Calculated properties

| Compound | Space group | Method | Mass density [g/cm³] | Energy above the convex hull of competing phases [meV/atom] | E_coh per atom [eV per atom] | Electronic density of states at the Fermi level N(EF) [per eV per atom] |
|---|---|---|---|---|---|---|
| Ca4Ir6O19 | No. 197 | DFT (r2SCAN) | 7.19 | 36 | 5.15 | 0.19 |